Simulation summary

r²SCAN predicts that ZrFe3Co2 in Imm2 (remark: doubtful: the cell and its end members may not have kept one structure) has an energy of mixing from ZrCo5 and ZrFe5 in the F-43m structure of -42.00 meV/atom.